At the r²SCAN+rVV10 level, digallium pentatelluride (space group Cmc2₁) (temperature: 300 K) shows a percentage ratio of third-order to harmonic forces under classical thermal sampling of 19, a % of heat-carrying phonon scattering from 4ph processes of 11 and a percentage of lattice thermal conductivity from wave-like tunnelling of 3.
At the r2SCAN meta-GGA level, LaEr3S6 (space group P21/m) (at 300 K) shows a percentage ratio of third-order to harmonic forces under classical thermal sampling of 17, a % of heat-carrying phonon scattering from 4ph processes of 4 and a percentage of lattice thermal conductivity from wave-like tunnelling of 6.
At the r2SCAN meta-GGA level, BaMg₂F₆ (space group P4/mmm) (temperature: 300 K) shows a percentage ratio of third-order to harmonic forces under classical thermal sampling of 17, a % of heat-carrying phonon scattering from 4ph processes of 17 and a percentage of lattice thermal conductivity from wave-like tunnelling of 12.
According to r2SCAN meta-GGA, cubic GdNiSb (temperature: 600 K) has a percentage ratio of third-order to harmonic forces under classical thermal sampling of 20, a % of heat-carrying phonon scattering from 4ph processes of 16 and a percentage of lattice thermal conductivity from wave-like tunnelling of 4.
At the r2SCAN meta-GGA level, Sr₃ZnON₂ (space group P4/mmm) (temperature: 600 K) shows a percentage ratio of third-order to harmonic forces under classical thermal sampling of 27, a % of heat-carrying phonon scattering from 4ph processes of 19 and a percentage of lattice thermal conductivity from wave-like tunnelling of 12.
At the r²SCAN+rVV10 level, CuGaGeTe₄ (space group I4̄) (temperature: 600 K) shows a percentage ratio of third-order to harmonic forces under classical thermal sampling of 27, a % of heat-carrying phonon scattering from 4ph processes of 15 and a percentage of lattice thermal conductivity from wave-like tunnelling of 3.
At the r²SCAN+rVV10 level, W₂Te₃Se (space group Pm) (temperature: 600 K) shows a percentage ratio of third-order to harmonic forces under classical thermal sampling of 20, a % of heat-carrying phonon scattering from 4ph processes of 4 and a percentage of lattice thermal conductivity from wave-like tunnelling of 2.
According to r²SCAN+rVV10, aluminium oxychloride (space group Pca2₁) (temperature: 300 K) has a percentage ratio of third-order to harmonic forces under classical thermal sampling of 16, a % of heat-carrying phonon scattering from 4ph processes of 19 and a percentage of lattice thermal conductivity from wave-like tunnelling of 3.